Simulation summary

According to r²SCAN, LiGeBS₄ [I4̄, no. 82] has a bulk modulus B of 47 GPa.
According to EV93, MgBe₂ZnSe₄ [P4̄2m, no. 111] has a m_h* (harmonic average over directions) of 0.444 m_e.
At the DD-RSH-CAM level, a Li substitutional on Sr (Li_Sr) in Sr₃Te₂S [I4/mmm, no. 139] (Wyckoff position 2a (0, 0, 0)) (remark: further charges may be stable) shows a transition level ε(1+/1-) measured from the VBM of 0.28 eV and a transition level ε(1+/1-) measured down from the CBM of 2.75 eV.
At the r2SCAN+rVV10 with HSE06 band edges level, a Ni substitutional on Ga (Ni_Ga) in AgGaTeSe [Cc, no. 9] (at the allowed chemical potentials that minimize its formation energy) shows a charge-state 0 formation energy (E_F at the VB maximum) of 1.02 eV, a charge-state -1 formation energy (E_F at the VB maximum) of 1.50 eV and a charge-state -2 formation energy (E_F at the VB maximum) of 3.11 eV.
According to HISS, Bi₂O₂Se [I4/mmm, no. 139] ((100)-plane biaxial strain: +1%) (remark: without LO-TO splitting) has a highest phonon wavenumber at q = 0 (without LO–TO splitting) of 446 cm⁻¹.
According to r²SCAN, Nd₅Zr₃Ni₁₆As₁₂ [P6̄2m, no. 189] has a 5d orbital population per Nd atom (occupied states) of 2.4, a Nd 5d-band center vs. E_F (occupied states) of -3.09 eV, a 4d orbital population per Zr atom (occupied states) of 3.2, a Zr 4d-band center vs. E_F (occupied states) of -3.06 eV, a 3d orbital population per Ni atom (occupied states) of 8.9 and a Ni 3d-band center vs. E_F (occupied states) of -2.02 eV.
At the r²SCAN level, Ti₂NiRuSb₂ [I4̄2d, no. 122] (remark: signs depend on the cell's orientation) shows a piezoelectric tensor component e14 of 1.06 C m⁻² and a piezoelectric tensor component e36 of 1.14 C m⁻².
According to r²SCAN, Sc₃Hf₅As₈ [R3̄m, no. 166] has a Fermi-level DOS including spin-orbit effects of 0.40 per eV per atom.
At the r²SCAN level, Ca₃Ge₂As₄ [P2₁/c, no. 14] shows an E above hull of 0.0 meV atom⁻¹, an atomization energy per atom of 3.77 eV atom⁻¹ and a theoretical density of 4.24 g/cm^3.
According to r2SCAN with HSE06 band edges, Ga vacancy in Ba4Ga2O7 [P21/c] (site 4e at 0.07 0.07 0.2) has a number of singly occupied orbitals in the +3 charge state of 0.00, a number of singly occupied orbitals in the +2 charge state of 1, a number of singly occupied orbitals in the +1 charge state of 0.00, a number of singly occupied orbitals in the 0 charge state of 1, a number of singly occupied orbitals in the -1 charge state of 0.00 and a number of singly occupied orbitals in the -3 charge state of 0.00.
At the r²SCAN level, GaRuO₄ [P2₁/c, no. 14] shows a bulk modulus B of 225 GPa.
At the r²SCAN level, TiVSi [Pnma, no. 62] (remark: metallic, and in good metals electrons carry most of the heat) shows a K/G of 1.70, a compressional wave velocity of 7.91 km s⁻¹, a transverse sound velocity of 4.54 km s⁻¹, a v_m of 5.04 km s⁻¹, a T_Debye of 619 K and a theoretical minimum κ_L of 1.6 W m-1 K-1.
According to r2SCAN+rVV10, As₁₆Te₃ [R3̄m, no. 166] has a Bader partial charge averaged over As sites of 0.02 e and a Bader partial charge averaged over Te sites of -0.10 e.
According to r²SCAN, AgBiPdF₆ [P4₂nm, no. 102] has a Néel temperature of 7.7 K, a molecular-field ordering temperature of 15 K, a Curie-Weiss temperature θ_CW of -23 K, a magnon bandwidth of 5.6 meV and a maximum magnon velocity v_max of 1.7 km s⁻¹.
According to r2SCAN+rVV10, Pt4CuAg3 [P2/m] has an atomic volume of 15.2 A^3/atom.
According to r2SCAN shifted to the HSE06 gap, Ba₂Cu(AsO₄)₂ [C2/m, no. 12] has a refractive index n_c at 589 nm of 1.66, a n(589 nm) for E ⊥ bc of 1.71 and a refractive index along the b axis at 589 nm of 1.73.